{"formula": "Im-3m Ta(111) on R-3c Al2O3(0001)", "xc": "r2SCAN+rVV10 with HSE06 band edges", "remark": "this method failed a lab check: a barrier's change between two metals on one substrate", "n-type barrier height [eV]": 3.61, "p-type barrier height [eV]": 4.58}
{"formula": "Ru7B3 (10-10)/Ba4As2O (001) Schottky contact", "xc": "r2SCAN+rVV10 with HSE06 band edges", "remark": "this method failed a lab check: a barrier's change between two metals on one substrate", "n-type barrier height [eV]": 0.08, "p-type barrier height [eV]": 1.05}
{"formula": "Im-3m Fe(100) on Fm-3m LaP(100)", "xc": "r2SCAN+rVV10 with HSE06 band edges", "remark": "this method failed a lab check: a barrier's change between two metals on one substrate", "n-type barrier height [eV]": -0.46, "p-type barrier height [eV]": 0.54}
{"formula": "LaS (100)/cubic BN (100) Schottky contact", "xc": "r2SCAN+rVV10 with HSE06 band edges", "remark": "this method failed a lab check: a barrier's change between two metals on one substrate", "n-type barrier height [eV]": 2.50, "p-type barrier height [eV]": 3.29}
{"formula": "Ni (100)/YTaO4 (11-1) Schottky contact", "xc": "r2SCAN+rVV10 with HSE06 band edges", "remark": "this method failed a lab check: a barrier's change between two metals on one substrate", "n-type barrier height [eV]": 1.70, "p-type barrier height [eV]": 3.93}
{"formula": "I4/mcm Cr5B3(001) on P4/nmm WO3(001)", "xc": "r2SCAN+rVV10 with HSE06 band edges", "remark": "this method failed a lab check: a barrier's change between two metals on one substrate", "n-type barrier height [eV]": -1.11, "p-type barrier height [eV]": 2.78}
{"formula": "Ba(110) on Y2SiO5(001) (X2 oxyorthosilicate structure)", "xc": "r2SCAN+rVV10 with HSE06 band edges", "n-type barrier height [eV]": 1.75}
{"formula": "NbIr3 (111)/TiO2 (101) [P42/mnm] Schottky contact", "xc": "r2SCAN+rVV10 with HSE06 band edges", "remark": "this method failed a lab check: a barrier's change between two metals on one substrate", "n-type barrier height [eV]": 0.94, "p-type barrier height [eV]": 2.43}
{"formula": "Pm-3m HoRh(110) on P213 RuSi(110)", "xc": "r2SCAN+rVV10 with HSE06 band edges", "remark": "this method failed a lab check: a barrier's change between two metals on one substrate; 4f levels left out", "n-type barrier height [eV]": 0.447, "p-type barrier height [eV]": 0.249}
{"formula": "4H-SiC covered by a-Si0.6Zn0.4O1.6", "xc": "r2SCAN with hybrid band edges", "remark": "a learned potential made the glass; this method failed a lab check: barrier for electrons", "conduction-band offset ΔE_c (insulator relative to the semiconductor) [eV]": 1.007}
{"formula": "4H-SiC covered by a-Ta0.6Zr0.4O2.3", "xc": "r2SCAN with hybrid band edges", "remark": "a learned potential made the glass; this method failed a lab check: barrier for electrons", "conduction-band offset ΔE_c (insulator relative to the semiconductor) [eV]": 0.312}
{"formula": "Ti2Pd3 on top of BAs (001)", "xc": "r2SCAN with HSE06 band edges", "remark": "this method failed its lab check", "n-type barrier height [eV]": 1.23, "p-type barrier height [eV]": 0.53}